According to r²SCAN + spin-orbit coupling, electrons in Sr2Pb (Pnma) (remark: The undoped crystal's own electrons and holes change the coefficient by 10 μV/K or more up to 10¹⁸ per cm³ at 600 K and up to 10¹⁹ at 900 K, and the second set's often at heavier doping and lower temperature too. Those values hang on the gap, and on giving electrons and holes the same relaxation time. r2SCAN usually makes a gap too narrow. HSE06 gives these bands a gap of 0.12 eV) has a maximum S²σ/τ at 600 K for abs(S) ≥ 100 μV/K of 26 ×10¹⁰ W/(m K² s).
At the r²SCAN + spin-orbit coupling level, free carriers (electrons) in Sb₄O₅Br₂ (No. 14) shows a maximum S²σ/τ at 300 K for abs(S) ≥ 100 μV/K of 4.7 ×10¹⁰ W/(m K² s).
According to r²SCAN + spin-orbit coupling, free carriers (electrons) in Al₂Ge₂O₇ (No. 15) has a peak relaxation-time-normalized power factor at 300 K of 2.6 ×10¹⁰ W/(m K² s), a peak relaxation-time-normalized power factor at 600 K of 7.3 ×10¹⁰ W/(m K² s) and a peak relaxation-time-normalized power factor at 900 K of 13 ×10¹⁰ W/(m K² s).
According to r²SCAN + spin-orbit coupling, hole-type charge carriers in C₆H₁₀CdCl₄N₂ (No. 14) has a peak relaxation-time-normalized power factor at 300 K of 7.0 ×10¹⁰ W/(m K² s), a peak relaxation-time-normalized power factor at 600 K of 14 ×10¹⁰ W/(m K² s) and a peak relaxation-time-normalized power factor at 900 K of 17 ×10¹⁰ W/(m K² s).
At the HSE06 + spin-orbit coupling level, holes in InGaSb2 (I-42d) shows a peak relaxation-time-normalized power factor at 300 K of 4.1 ×10¹⁰ W/(m K² s), a peak relaxation-time-normalized power factor at 600 K of 12 ×10¹⁰ W/(m K² s) and a peak relaxation-time-normalized power factor at 900 K of 26 ×10¹⁰ W/(m K² s).
According to r²SCAN + spin-orbit coupling, hole-type charge carriers in IrSiTe (No. 14) (remark: The undoped crystal's own electrons and holes change the coefficient by 10 μV/K or more up to 10¹⁸ per cm³ at 900 K, and the second set's often at heavier doping and lower temperature too. Those values hang on the gap, and on giving electrons and holes the same relaxation time. r2SCAN usually makes a gap too narrow. HSE06 gives these bands a gap of 1.51 eV) has a peak relaxation-time-normalized power factor at 300 K of 26 ×10¹⁰ W/(m K² s), a peak relaxation-time-normalized power factor at 600 K of 60 ×10¹⁰ W/(m K² s) and a peak relaxation-time-normalized power factor at 900 K of 83 ×10¹⁰ W/(m K² s).
According to r²SCAN + spin-orbit coupling, electrons in MgP4 (P21/c) (remark: The undoped crystal's own electrons and holes change the coefficient by 10 μV/K or more up to 10¹⁸ per cm³ at 900 K, and the second set's often at heavier doping and lower temperature too. Those values hang on the gap, and on giving electrons and holes the same relaxation time. r2SCAN usually makes a gap too narrow. HSE06 gives these bands a gap of 1.20 eV) has a peak relaxation-time-normalized power factor at 300 K of 7.0 ×10¹⁰ W/(m K² s), a peak relaxation-time-normalized power factor at 600 K of 18 ×10¹⁰ W/(m K² s) and a peak relaxation-time-normalized power factor at 900 K of 29 ×10¹⁰ W/(m K² s).
According to r²SCAN + spin-orbit coupling, hole-type charge carriers in YBi₂O₄Cl (No. 123) has a maximum S²σ/τ at 300 K for abs(S) ≥ 100 μV/K of 11 ×10¹⁰ W/(m K² s).
At the HSE06 + spin-orbit coupling level, free carriers (electrons) in R-niobia shows a maximum S²σ/τ at 600 K for abs(S) ≥ 100 μV/K of 13 ×10¹⁰ W/(m K² s).
According to HSE06 + spin-orbit coupling, hole-type charge carriers in Na₃B₃O₄(OH)₄ (No. 9) (remark: The holes are so heavy that they may hop rather than move in bands, which the calculation assumes) has a peak relaxation-time-normalized power factor at 300 K of 6.5 ×10¹⁰ W/(m K² s), a peak relaxation-time-normalized power factor at 600 K of 5.3 ×10¹⁰ W/(m K² s) and a peak relaxation-time-normalized power factor at 900 K of 4.3 ×10¹⁰ W/(m K² s).
According to HSE06 + spin-orbit coupling, hole-type charge carriers in KYO₂ (No. 166) has a peak relaxation-time-normalized power factor at 300 K of 33 ×10¹⁰ W/(m K² s), a peak relaxation-time-normalized power factor at 600 K of 50 ×10¹⁰ W/(m K² s) and a peak relaxation-time-normalized power factor at 900 K of 57 ×10¹⁰ W/(m K² s).
According to HSE06 + spin-orbit coupling, free carriers (electrons) in La₆BO₆N₃ (No. 63) has a peak relaxation-time-normalized power factor at 300 K of 4.4 ×10¹⁰ W/(m K² s), a peak relaxation-time-normalized power factor at 600 K of 9.3 ×10¹⁰ W/(m K² s) and a peak relaxation-time-normalized power factor at 900 K of 14 ×10¹⁰ W/(m K² s).
According to HSE06 + spin-orbit coupling, free carriers (electrons) in BZO (No. 140) has a peak relaxation-time-normalized power factor at 300 K of 12 ×10¹⁰ W/(m K² s), a peak relaxation-time-normalized power factor at 600 K of 39 ×10¹⁰ W/(m K² s) and a peak relaxation-time-normalized power factor at 900 K of 75 ×10¹⁰ W/(m K² s).
According to r²SCAN + spin-orbit coupling, hole-type charge carriers in Al₂Te₅ (No. 87) (remark: The undoped crystal's own electrons and holes change the coefficient by 10 μV/K or more up to 10¹⁸ per cm³ at 900 K, and the second set's often at heavier doping and lower temperature too. Those values hang on the gap, and on giving electrons and holes the same relaxation time. r2SCAN usually makes a gap too narrow. HSE06 gives these bands a gap of 1.58 eV) has a peak relaxation-time-normalized power factor at 300 K of 38 ×10¹⁰ W/(m K² s), a peak relaxation-time-normalized power factor at 600 K of 60 ×10¹⁰ W/(m K² s) and a peak relaxation-time-normalized power factor at 900 K of 66 ×10¹⁰ W/(m K² s).
At the r²SCAN + spin-orbit coupling level, electrons in Bi2Ge2S5 (P-3m1) (remark: The undoped crystal's own electrons and holes change the coefficient by 10 μV/K or more up to 10¹⁹ per cm³ at 600 K and up to 10²⁰ at 900 K, and the second set's often at heavier doping and lower temperature too. Those values, of which some even have their sign reversed, hang on the gap, and on giving electrons and holes the same relaxation time. r2SCAN usually makes a gap too narrow. HSE06 gives these bands a gap of 0.62 eV) shows a maximum S²σ/τ at 600 K for abs(S) ≥ 100 μV/K of 7.8 ×10¹⁰ W/(m K² s).
According to HSE06 + spin-orbit coupling, hole-type charge carriers in barium calcium tungstate (No. 12) has a peak relaxation-time-normalized power factor at 300 K of 34 ×10¹⁰ W/(m K² s), a peak relaxation-time-normalized power factor at 600 K of 49 ×10¹⁰ W/(m K² s) and a peak relaxation-time-normalized power factor at 900 K of 53 ×10¹⁰ W/(m K² s).